DFT results

[MACE-MPA-0 (machine-learned potential)] Fe2Rh3Pt2Ni (Pmm2): volume of the unit cell (Z = 1) = 110.5 Å³
[r2SCAN] Fe5Ga3 (Cmmm, orthorhombic): volume of the unit cell = 203.4 Å³, number of atoms in the cell = 16
[PET-OMat-S (machine-learned potential)] MnS (Cmc21): volume of the unit cell (8 atoms) = 180.7 Å³, volume per atom = 22.59 Å³
[PBEsol] CdZn3S4 (P-43m, cubic): volume of the unit cell = 164.5 Å³, number of formula units Z = 1, volume per atom = 20.56 Å³